Calculated properties

Sc4CoAu2Ga [R-3m]
functional: PBEsol+DMFT
γ: 14.088 mJ/(mol K²)

Mo2Si [P-31m, #162], +1.5% biaxial strain parallel to (0001)
functional: PBEsol+DMFT
γ: 3.042 mJ/(mol K²)